DFT results

Sr2AlO3Cl [P4/nmm, no. 129] by r2SCAN meta-GGA → volume 15 Å³ per atom